Computed values

According to r²SCAN+DMFT at 600 K with a fixed double counting, paramagnetic, with an assumed rate for phonons, antiperovskite Mn3HgN in Pm-3m, #221 (double counting: fixed, bands: r2scan, kelvin: 600) has a resistivity at 600 K by DMFT of 231 μΩ cm and a paramagnet's Seebeck coefficient at 600 K by DMFT of -1 μV/K.